DFT results

When monoclinic C₇H₄N₃OTl (P2₁/c) is calculated with r2SCAN+rVV10 shifted to the HSE06 gap, the n(589 nm) at 13° from the a axis is 1.80, the refractive index along the b axis at 589 nm is 2.23 and the n at 589 nm along the indicatrix axis 25° from the crystallographic c axis is 2.23.
When cubic Ti₂FeCu (Fm3̄m) is calculated with r2SCAN+SOC, the m_orb(Ti) for M ∥ a is -0.009 Bohr magnetons, the m_orb(Fe) for M ∥ a is 0.024 Bohr magnetons and the m_orb(Cu) for M ∥ a is 0.003 Bohr magnetons.